* AuGaInLa (space group F-43m): r²SCAN energy above the convex hull 143 meV atom⁻¹, E_coh 3.77 eV atom⁻¹, Fermi-level density of states 0.35 per eV per atom, γ_bare 3.36 mJ/(mol K²), density 9.31 g/cm3, energy of formation including the spin-orbit interaction -0.619 eV atom⁻¹
* PdRh5Y6 (space group Cmmm): r²SCAN energy above the convex hull 7 meV atom⁻¹, E_coh 5.54 eV atom⁻¹, Fermi-level density of states 0.49 per eV per atom, γ_bare 13.9 mJ/(mol K²), density 7.92 g/cm3
* Ca2RhZn6 (space group P-3m1): r²SCAN energy above the convex hull 36 meV atom⁻¹, E_coh 2.39 eV atom⁻¹, Fermi-level density of states 0.37 per eV per atom, γ_bare 7.83 mJ/(mol K²), density 5.95 g/cm3
* AuNi4Pu (space group F-43m): r²SCAN energy above the convex hull 8 meV atom⁻¹, E_coh 4.48 eV atom⁻¹, Fermi-level density of states 0.54 per eV per atom, γ_bare 7.62 mJ/(mol K²), density 13.38 g/cm3, energy of formation including the spin-orbit interaction -0.297 eV atom⁻¹
* Ba6BiGa2 (space group Immm): r²SCAN energy above the convex hull 45 meV atom⁻¹, E_coh 2.76 eV atom⁻¹, Fermi-level density of states 0.39 per eV per atom, γ_bare 8.19 mJ/(mol K²), density 4.88 g/cm3, energy of formation including the spin-orbit interaction -0.512 eV atom⁻¹
* PPtRu (space group Pnma): r²SCAN energy above the convex hull 0.0 meV atom⁻¹, E_coh 5.69 eV atom⁻¹, Fermi-level density of states 0.31 per eV per atom, γ_bare 2.16 mJ/(mol K²), density 12.45 g/cm3, energy of formation including the spin-orbit interaction -0.552 eV atom⁻¹
* CeRb2Se4Th (space group P2/m): r2SCAN+rVV10 energy above the convex hull 32 meV atom⁻¹, E_coh 4.78 eV atom⁻¹, Fermi-level density of states 0.67 per eV per atom, γ_bare 12.64 mJ/(mol K²), density 5.54 g/cm3, energy of formation including the spin-orbit interaction -1.884 eV atom⁻¹
* Ge4Mo3Zr2 (space group P21/c): r²SCAN energy above the convex hull 0.0 meV atom⁻¹, E_coh 5.35 eV atom⁻¹, Fermi-level density of states 0.63 per eV per atom, γ_bare 13.41 mJ/(mol K²), density 8.45 g/cm3
* Au3Ba2PtSn4 (space group P-4m2): r²SCAN energy above the convex hull 33 meV atom⁻¹, E_coh 3.98 eV atom⁻¹, Fermi-level density of states 0.47 per eV per atom, γ_bare 11.1 mJ/(mol K²), density 9.86 g/cm3, energy of formation including the spin-orbit interaction -0.676 eV atom⁻¹
* Eu2NaTe3 (space group C2/c): r2SCAN+rVV10 energy above the convex hull 5 meV atom⁻¹, E_coh 3.87 eV atom⁻¹, Fermi-level density of states 1.02 per eV per atom, γ_bare 14.46 mJ/(mol K²), density 5.92 g/cm3, energy of formation including the spin-orbit interaction -1.641 eV atom⁻¹
* HfRh2Zr (space group Cmcm): r²SCAN energy above the convex hull 0.0 meV atom⁻¹, E_coh 6.66 eV atom⁻¹, Fermi-level density of states 0.37 per eV per atom, γ_bare 3.48 mJ/(mol K²), density 11.08 g/cm3, energy of formation including the spin-orbit interaction -0.933 eV atom⁻¹
* Ba2Pd6BSb (space group R-3m): r²SCAN energy above the convex hull 34 meV atom⁻¹, E_coh 4.36 eV atom⁻¹, Fermi-level density of states 0.44 per eV per atom, γ_bare 10.4 mJ/(mol K²), density 8.42 g/cm3, energy of formation including the spin-orbit interaction -0.616 eV atom⁻¹
* IrNi9Zn2 (space group P4/mmm): r²SCAN energy above the convex hull 12 meV atom⁻¹, E_coh 4.40 eV atom⁻¹, Fermi-level density of states 0.78 per eV per atom, γ_bare 22.0 mJ/(mol K²), density 10.51 g/cm3, energy of formation including the spin-orbit interaction -0.079 eV atom⁻¹
* Mo3TaZr2 (space group R-3m): r²SCAN energy above the convex hull 0.0 meV atom⁻¹, E_coh 6.17 eV atom⁻¹, Fermi-level density of states 0.60 per eV per atom, γ_bare 8.52 mJ/(mol K²), density 9.62 g/cm3, energy of formation including the spin-orbit interaction -0.136 eV atom⁻¹
* BiMg2Sn (space group P1): r2SCAN+rVV10 energy above the convex hull 93 meV atom⁻¹, E_coh 2.56 eV atom⁻¹, Fermi-level density of states 0.05 per eV per atom, γ_bare 0.48 mJ/(mol K²), density 5.48 g/cm3, energy of formation including the spin-orbit interaction -0.138 eV atom⁻¹
* AuCd2HgO4 (space group C2/m): r²SCAN energy above the convex hull 68 meV atom⁻¹, E_coh 2.91 eV atom⁻¹, Fermi-level density of states 0.27 per eV per atom, γ_bare 5.12 mJ/(mol K²), density 8.97 g/cm3, energy of formation including the spin-orbit interaction -0.747 eV atom⁻¹
* CoLa2Mg4Pt (space group Amm2): r²SCAN energy above the convex hull 60 meV atom⁻¹, E_coh 3.51 eV atom⁻¹, Fermi-level density of states 0.52 per eV per atom, γ_bare 9.76 mJ/(mol K²), density 5.57 g/cm3, energy of formation including the spin-orbit interaction -0.369 eV atom⁻¹
* PtS4Y5 (space group I4/mmm): r²SCAN energy above the convex hull 38 meV atom⁻¹, E_coh 5.86 eV atom⁻¹, Fermi-level density of states 0.49 per eV per atom, γ_bare 11.5 mJ/(mol K²), density 5.81 g/cm3, energy of formation including the spin-orbit interaction -2.052 eV atom⁻¹
* TaPd6Pt (space group I4/mmm): r²SCAN energy above the convex hull 16 meV atom⁻¹, E_coh 5.15 eV atom⁻¹, Fermi-level density of states 0.39 per eV per atom, γ_bare 7.36 mJ/(mol K²), density 13.89 g/cm3, energy of formation including the spin-orbit interaction -0.365 eV atom⁻¹
* Al4TiZr (space group F-43m): r²SCAN energy above the convex hull 51 meV atom⁻¹, E_coh 4.61 eV atom⁻¹, Fermi-level density of states 0.20 per eV per atom, γ_bare 2.82 mJ/(mol K²), density 4.08 g/cm3
* La3RhAu2 (space group C2/m): r²SCAN energy above the convex hull 46 meV atom⁻¹, E_coh 4.84 eV atom⁻¹, Fermi-level density of states 0.54 per eV per atom, γ_bare 7.56 mJ/(mol K²), density 8.89 g/cm3, energy of formation including the spin-orbit interaction -0.827 eV atom⁻¹
* Ag2Cl8OsPb (space group P2/m): r2SCAN+rVV10 energy above the convex hull 46 meV atom⁻¹, E_coh 3.21 eV atom⁻¹, Fermi-level density of states 0.24 per eV per atom, γ_bare 6.8 mJ/(mol K²), density 5.10 g/cm3, energy of formation including the spin-orbit interaction -0.810 eV atom⁻¹
* La2NiIr (space group Amm2): r²SCAN energy above the convex hull 27 meV atom⁻¹, E_coh 5.46 eV atom⁻¹, Fermi-level density of states 0.59 per eV per atom, γ_bare 5.56 mJ/(mol K²), density 9.38 g/cm3, energy of formation including the spin-orbit interaction -0.531 eV atom⁻¹
* MnNb4Si3 (space group I4/mcm): r²SCAN energy above the convex hull 23 meV atom⁻¹, E_coh 6.03 eV atom⁻¹, Fermi-level density of states 0.31 per eV per atom, γ_bare 5.84 mJ/(mol K²), density 6.94 g/cm3